When tetragonal Au2CdSiTe4 (space group I-4) is calculated with GGA-PBEsol, the volume of the unit cell (16 atoms) is 481.8 Å³.
When rhombohedral ZrC (space group R3m) is calculated with GGA-PBE, the volume of the conventional unit cell (hexagonal axes) is 161.3 Å³ and the number of formula units Z is 6.